First-principles data

Compound; Space group; Case; Theory; Result
RhIn2; Fm-3m; -; DFT-HSE06; formation energy -0.5 eV/atom
KHg2GaSe4; I-4; -; MACE-MPA-0 (machine-learned potential); formation energy -0.5 eV/atom
ZrP2; Pnma; -; HSE06+SOC; "undoped Seebeck coefficient (a, 300 K) -18 μV/K; undoped Seebeck coefficient (a, 600 K) -32 μV/K; undoped Seebeck coefficient (a, 900 K) -43 μV/K; undoped Seebeck coefficient (b, 300 K) 20 μV/K; undoped Seebeck coefficient (b, 600 K) 34 μV/K; undoped Seebeck coefficient (b, 900 K) 37 μV/K"
SrAgIn4; Cmcm; -; DFT-r2SCAN; "shear modulus 21.7 GPa; Young's modulus 56.5 GPa; Poisson ratio 0.30; density 7.00 g/cm³; hydrostatic bulk modulus 47.3 GPa; universal anisotropy index 0.63"
HfNbC2; R-3m; -; r2SCAN+DMFT at 600 K with a fixed double counting; magnetic ions' share of the states at the poorer edge of the gap by DMFT, taken as 0 if there is no gap or a wide band sets it 0.00 %
IrAl3; Cmcm; -; DFT-r2SCAN; mean interband ε2 from 800 to 2500 nm 15
NbRh2; Cmmm; -; DFT-r2SCAN; "interband ε2 (3 eV) 33; interband ε2 (5 eV) 10"
Na3GdAt6; C2; -; r2SCAN+rVV10; site moments (Gd) 7.02 μB
ScZr2Sn2; P4/mbm; -; DFT-r2SCAN; states at Fermi level with spin-orbit coupling 0.56 per eV per atom
C4H4N6S2; C2/c; P = 4 GPa; HSE06+D3(BJ); calculated band gap 4.8 eV
C16H18Cu3N2O18P4; P-1; -; r2SCAN+rVV10; "mean field temperature 104 K; Curie Weiss temperature -95 K; magnon bandwidth 46 meV; fastest magnon speed 32 km/s"
BeSc6Br10; P-1; -; r2SCAN+rVV10; "nearest neighbours (Be–Sc) 2.44 Å; nearest neighbours (Sc–Br) 2.63 Å"